Calculated properties

crystal	space group	case	theory	isomer shift against InSb (Sb) [mm/s]	quadrupole coupling (Sb) [mm/s]	field gradient Vzz (Sb) [×10²¹ V/m²]	field gradient's asymmetry (Sb)
Sr$_2$Sb$_2$O$_2$Se$_3$	C2/m, #12	121Sb Mössbauer spectroscopy	DFT-r2SCAN	-5.38	9.78	-22.3	0.07